Calculated properties

formula	space group	functional	cell volume (Z = 4) [Å³]
Be<sub>26</sub>HgSe<sub>27</sub>	#216	r2SCAN	3812